When SnGeO4 (I4_1md) is calculated with DFT-PBEsol, the unit cell volume is 260.2 Å³, the number of formula units Z is 4 and the volume per atom is 10.84 Å³. We ran hybrid DFT (HSE06) on Cd4PbTe5 (R3m) and found that its conventional cell volume (hexagonal axes, Z = 3) is 1127 Å³ and its volume per atom is 37.57 Å³. We ran r²SCAN+rVV10 on C2H6KNO4S2 (P2_1/c) and found that its volume of the unit cell is 709.1 Å³ and its number of atoms in the cell is 64. We ran DFT (r2SCAN) on Sc3ZrIr4BiSb3 (P-43m) and found that its unit cell volume (Z = 1) is 256.3 Å³. When Bi3SbSe2Te4 (Pm) is calculated with GFN1-xTB (tight binding), the unit cell volume is 286.9 Å³ and the number of formula units Z is 1. We ran optB86b-vdW on WO2Br2 (Cc) and found that its unit cell volume (Z = 4) is 449.4 Å³. When FePt2Sb (I4/mmm) is calculated with hybrid DFT (HSE06) (remark: doubtful: it relaxed to a cell whose proportions differ from the given one's by over 8%), the conventional cell volume (Z = 2) is 132.2 Å³. When PuBr3-type neptunium tribromide is calculated with r²SCAN+rVV10, the conventional cell volume is 477.0 Å³, the number of atoms in the cell is 16 and the volume per atom is 29.81 Å³. When Ga2BP3 (Cmc2_1) is calculated with DFT-PBEsol, the unit cell volume is 402.1 Å³, the number of atoms in the cell is 24 and the volume per atom is 16.75 Å³. We ran DFT (r2SCAN) on GdNi (Cmcm) and found that its cell volume is 162.9 Å³, its number of atoms in the cell is 8 and its volume per atom is 20.36 Å³. When SrPdPt (Imma) is calculated with DFT (r2SCAN), the unit cell volume (Z = 4) is 241.5 Å³. We ran DFT-PBEsol on Fe3GaN (Pm-3m) and found that its conventional cell volume (Z = 1) is 49.96 Å³. When vanadium monoxide (VO) (F-43m) is calculated with DFT-PBEsol (remark: not the ground state; doubtful), the unit cell volume is 90.76 Å³ and the number of atoms in the cell is 8. We ran MACE-MPA-0 (machine-learned potential) on Mn3Pt2Fe3 (R-3m) (remark: not the ground state) and found that its volume of the unit cell (hexagonal axes, 24 atoms) is 323.7 Å³ and its volume per atom is 13.49 Å³. We ran DFT (r2SCAN) on Cr3Si5B (Cmcm) and found that its unit cell volume is 394.6 Å³, its number of formula units Z is 4 and its volume per atom is 10.96 Å³. When LiMn2S3 (Cmc21) is calculated with DFT (r2SCAN), the conventional cell volume is 496.1 Å³ and the number of atoms in the cell is 24. When LaAl (Pm-3m) is calculated with hybrid DFT (HSE06), the unit cell volume is 54.79 Å³ and the number of atoms in the cell is 2. When Fe3CoPt3Ni5 (Pmmm) is calculated with MACE-MPA-0 (machine-learned potential), the cell volume V (Z = 1) is 150.5 Å³. When CaCu (Cmcm) is calculated with SevenNet-0 (machine-learned potential), the unit cell volume (Z = 4) is 190.1 Å³. When MnZrI6 (P-31c) is calculated with r²SCAN+U+rVV10, the cell volume V is 603.7 Å³ and the number of formula units Z is 2. We ran DFT (r2SCAN) on Fe2Co3PdNi2 (Cmmm) and found that its cell volume is 185.4 Å³, its number of atoms in the cell is 16 and its volume per atom is 11.59 Å³. When YHf4Mn5 (P4/mmm) is calculated with DFT-PBEsol, the cell volume is 159.4 Å³, the number of atoms in the cell is 10 and the volume per atom is 15.94 Å³. We ran DFT-PBEsol on GaMnIr2 (P4/mmm) and found that its unit-cell volume (4 atoms) is 54.34 Å³. We ran EAM (force field) on Ti2Ag (I4/mmm) and found that its volume of the conventional unit cell (Z = 2) is 107.4 Å³.